Computed values

Ni2PdSn4 (R-3m, rhombohedral) by DFT-r2SCAN → unit-cell volume (hexagonal axes, 21 atoms) 401.3 Å³
W2Pb2S5Se3 (P3m1, trigonal) by rev-vdW-DF2 → unit-cell volume 262.3 Å³, number of formula units Z 1, volume per atom 21.86 Å³
AgZn2AlSe2S2 (Fmm2, orthorhombic) by DFT-PBEsol → cell volume V (Z = 4) 688.2 Å³
BaMn2Bi2 (Pnma, orthorhombic) by r²SCAN+rVV10 → unit cell volume 605.0 Å³, number of formula units Z 4
Li8PoTe3 (Pm-3m, cubic) by r²SCAN+rVV10 → conventional cell volume (Z = 1) 277.6 Å³
potassium hexabromopalladate(IV) (R-3, rhombohedral) by BEEF-vdW → unit cell volume (hexagonal axes, 27 atoms) 900.0 Å³
MgPdZn (Imma) by DFT-PBEsol → unit cell volume (12 atoms) 191.2 Å³, volume per atom 15.93 Å³
Na2W4O13 (P-1) by DFT-r2SCAN → unit cell volume 512.2 Å³, number of formula units Z 2
WTe2 (Pmn21) by PBE+D3(BJ) → cell volume V 297.2 Å³, number of formula units Z 4, volume per atom 24.76 Å³
AgZn2BO4 (I-42m, tetragonal) by r²SCANh → unit-cell volume (Z = 2) 165.0 Å³, volume per atom 10.31 Å³
TaNi2 (Fd-3m, cubic) by DFT-PBEsol → unit cell volume 299.5 Å³, number of formula units Z 8
δ-Pd2Al3 by PW91 → unit cell volume 82.41 Å³, number of atoms in the cell 5
Sn2PbGe5Te2Se6 (Cm, monoclinic) by rVV10 → conventional cell volume (32 atoms) 901.6 Å³
Na2TiO3 (Immm, orthorhombic) by MACE-MPA-0 (machine-learned potential) → conventional cell volume 131.9 Å³, number of formula units Z 2
Al8Te2Se3S3 (P3m1, trigonal) by PET-OMat-S+D3(BJ) (machine-learned potential) → cell volume 392.5 Å³, number of atoms in the cell 16
Pd2Zn (Pnma, orthorhombic) by PET-OMat-S (machine-learned potential) → unit cell volume 177.8 Å³, number of formula units Z 4
ZnIn2Se4 (Aem2) by PW91 → unit-cell volume (28 atoms) 783.3 Å³
Na2YTe2F (Cmmm) by DFT-PBE → conventional cell volume (12 atoms) 347.8 Å³
Sc2TiGa (P4/mmm, tetragonal) by optB86b-vdW → cell volume (Z = 1) 77.27 Å³, volume per atom 19.32 Å³
V3Mo2 (R-3m, rhombohedral) by r²SCAN+SOC → cell volume V (hexagonal axes, Z = 3) 211.8 Å³, volume per atom 14.12 Å³
La4PtSe3 (Cmmm, orthorhombic) by PET-OMAD-S (machine-learned potential) → cell volume (16 atoms) 438.9 Å³
Ba2SnBiO6 (Fm-3m) by DFT-PBEsol → cell volume 612.3 Å³, number of formula units Z 4
Ti2PBr (P-6m2, hexagonal) by PET-OMat-S (machine-learned potential) → volume of the unit cell (Z = 1) 69.11 Å³
Cr2VO5 (P2/c, monoclinic) by r²SCAN+U → volume of the conventional unit cell 319.7 Å³, number of formula units Z 4